First-principles data

compound; space group; functional; remark; result
Ga4In2O15Si3; #11; HSEsol; -; unit cell volume (48 atoms) 597.1 Å³
Mn2N3Si; #36; r2SCAN; -; cell volume V (Z = 4) 257.5 Å³
Ni3WZn2; #123; r2SCAN; -; volume of the unit cell (Z = 1) 72.42 Å³
Au5HI4; I4/mmm; rVV10; -; conventional cell volume (20 atoms) 637.5 Å³
AcBeGe; #109; r2SCAN; -; cell volume V (Z = 4) 275.3 Å³
FeSe; P63/mmc; TM; not the ground state; "unit cell volume 62.95 Å³; number of atoms in the cell 4; volume per atom 15.74 Å³"
O4ScTa; #15; r2SCAN; -; unit cell volume (Z = 4) 264.0 Å³
Fe2Sn; #65; PBEsol; -; cell volume (6 atoms) 83.70 Å³
Pa8S17Ti; #12; r2SCAN; -; unit cell volume (52 atoms) 1167 Å³
Cr7LaNi6O18; #148; HSE06; -; "conventional cell volume (hexagonal axes) 955.2 Å³; number of formula units Z 3"
Au2Ni4Pt; #65; EAM (force field); -; "conventional cell volume 187.4 Å³; number of atoms in the cell 14; volume per atom 13.39 Å³"
Sr2BiAlSe5; Cmc21; r²SCAN+rVV10; -; unit cell volume (Z = 4) 982.1 Å³
B3 AlSb; -; LDA; -; conventional cell volume (Z = 4) 227.6 Å³
TiAg5; P-62m; PBEsol; -; conventional cell volume (Z = 1) 98.93 Å³
CsCuS3Zr; #63; rev-vdW-DF2; -; "cell volume V 565.0 Å³; number of atoms in the cell 24; volume per atom 23.54 Å³"
GeMnP2 chalcopyrite; -; PBE+D3; D3 may have made this false; "conventional cell volume 309.9 Å³; number of formula units Z 4"
CrMn8Ta6V; #139; HSE06; -; "volume of the conventional unit cell (Z = 2) 429.3 Å³; volume per atom 13.41 Å³"
Co5Pt7; #8; r2SCAN; -; unit cell volume (Z = 2) 330.0 Å³
Ge2MoNi3Si2; #38; SevenNet-0 (machine-learned potential); -; "unit cell volume 210.9 Å³; number of formula units Z 2; volume per atom 13.18 Å³"
Al4AsO16P3; #82; MACE-MPA-0+D3(BJ) (machine-learned potential); -; "volume of the conventional unit cell (48 atoms) 748.3 Å³; volume per atom 15.59 Å³"
Ba3Nb2O9Sr; #164; r²SCAN+D3(BJ)-ATM; -; unit cell volume (Z = 1) 232.8 Å³
Ti4W; #12; PBEsol; -; unit-cell volume (10 atoms) 162.3 Å³
CdHg3S2Te2; #38; PBEsol; -; "volume of the unit cell 473.6 Å³; number of formula units Z 2"
Co8Ni23In; P4/mmm; r2SCAN; -; "volume of the conventional unit cell (Z = 1) 350.4 Å³; volume per atom 10.95 Å³"